First-principles data

PBEsol predicts that LaFeGeH [P4/nmm] has a unit cell volume of 126.9 Å³ and a number of atoms in the cell of 8. r2SCAN predicts that Fe₁₃Co₃ [#123] has a unit cell volume of 184.7 Å³, a number of formula units Z of 1 and a volume per atom of 11.54 Å³. r2SCAN gives Ba₆MoW₃O₁₈ [#146] a unit cell volume (hexagonal axes) of 1249 Å³, a number of atoms in the cell of 84 and a volume per atom of 14.87 Å³. r2SCAN predicts that Sn₃Ge [#122] has a unit cell volume of 406.2 Å³, a number of formula units Z of 4 and a volume per atom of 25.39 Å³. PET-OMAD-S (machine-learned potential) gives CaZnC₂O₆ [#148] a unit cell volume (hexagonal axes, Z = 3) of 319.6 Å³. r2SCAN gives Ti₆Sn₂C [#225] a unit cell volume of 586.1 Å³ and a number of atoms in the cell of 36. PBE+U predicts that Rb₂K₂V₂O₅ [#14] has a unit cell volume (Z = 2) of 414.7 Å³. PBE predicts that potassium lutetium sulfide (KLuS₂) [#166] has a unit cell volume (hexagonal axes) of 301.3 Å³ and a number of formula units Z of 3. r²SCAN+rVV10 gives BiFeS3 [Pcca] a unit cell volume of 477.0 Å³ and a number of formula units Z of 4. EAM (force field) gives Ni3FePd5Co3 [P31m] a unit cell volume (Z = 1) of 155.1 Å³. PET-OMat-S (machine-learned potential) gives Ga₂Al₄N₅P [#156] a unit cell volume (12 atoms) of 147.3 Å³. r²SCANh predicts that K₂NaCr₃H₁₂ [#15] has a unit cell volume of 810.7 Å³ and a number of formula units Z of 4. PBEsol predicts that Hf₂PdAg [#123] has a unit cell volume of 73.49 Å³, a number of formula units Z of 1 and a volume per atom of 18.37 Å³. PET-MAD-S 1.6 (machine-learned potential) predicts that Ga₆N₅P [#8] has a unit cell volume of 303.0 Å³ and a number of atoms in the cell of 24. PET-OMATPES (a learned potential that was trained on r²SCAN), at its own relaxed structure and not DFT's predicts that σ-Ta₂Al [#136] has a unit cell volume of 509.4 Å³ and a number of atoms in the cell of 30. HISS predicts that Hf₂ZrN [#65] has a unit cell volume of 141.3 Å³ and a number of formula units Z of 2. SOGGA11 predicts that TaNi₄ [#87] has a unit cell volume (Z = 2) of 128.3 Å³ and a volume per atom of 12.83 Å³. r2SCAN predicts that Sc₄TiIr₅ [#123] has a unit cell volume of 162.7 Å³ and a number of atoms in the cell of 10. MACE-MPA-0 (machine-learned potential) predicts that FePt₂Au [#123] (remark: not the ground state) has a unit cell volume (Z = 1) of 61.85 Å³ and a volume per atom of 15.46 Å³. PBE+D3(BJ) gives 2H-tantalum disulfide a unit cell volume (6 atoms) of 110.6 Å³. PBEsol predicts that Cu₃VS₂Te₂ [#35] has a unit cell volume (Z = 2) of 344.9 Å³. HISS gives Sc₂Co₄BCSi₂ [#38] a unit cell volume (20 atoms) of 220.7 Å³. PBEsol predicts that CoNi₂Ga₃ [#123] has a unit cell volume (Z = 1) of 70.38 Å³. Stillinger-Weber (force field) gives Cd₅HgS₃TeSe₂ [#8] a unit cell volume of 653.5 Å³, a number of formula units Z of 2 and a volume per atom of 27.23 Å³. HSE06 gives CaPt₄Ag [#216] a unit cell volume (Z = 4) of 427.9 Å³. LDA predicts that ZrAg [#166] has a unit cell volume (hexagonal axes) of 111.5 Å³ and a number of atoms in the cell of 6. MACE-MPA-0 (machine-learned potential) predicts that CrPtPdNi [P2/m] (remark: not the ground state) has a unit cell volume of 56.41 Å³ and a number of atoms in the cell of 4. r²SCAN+U predicts that NiIr₂O₅ [#58] has a unit cell volume (32 atoms) of 335.7 Å³ and a volume per atom of 10.49 Å³. PBEsol predicts that PZT 50/50 (Pb₂ZrTiO₆) [#25] has a unit cell volume (10 atoms) of 135.9 Å³. r2SCAN gives γ-cesium tin bromide a unit cell volume of 747.8 Å³ and a number of atoms in the cell of 20. PBEsol predicts that CdSc₂O₄ [#160] has a unit cell volume (hexagonal axes, Z = 6) of 558.0 Å³. r2SCAN predicts that HfAuAg [P4/mmm] has a unit cell volume (Z = 2) of 110.0 Å³.